compound & space group & system & theory & remark & zero-phonon energy for hole capture at a centre of charge 0 [eV] & structural relaxation energy after a defect of charge 0 captures a hole [eV] & average phonon energy for hole capture in charge state 0 [meV] & Huang–Rhys factor (lower bound) for hole capture in the 0 charge state & classical activation barrier to radiationless hole capture at a centre of charge 0 [eV] \\
\hline
HoMoB4 & Pbam & vacancy on the B sublattice (V_B), site multiplicity 4, Wyckoff letter h, frac. coords 0.21 0.81 0.5 & r2SCAN with HSE06 band edges & further charges may be stable & 0.27 & 0.10 & 46 & 2.2 & 0.08 \\